Calculated properties

Compound & Space group & Functional & Remark & top zone-centre optical mode [1/cm] \\
\hline
Ba$_{2}$Cd$_{2}$Au$_{4}$ZnAg & #21 & PET-MAD-S 1.6 (machine-learned potential) & without LO-TO splitting & 138 \\
In5PAs4 & I-4 & r²SCAN & without LO-TO splitting & 307 \\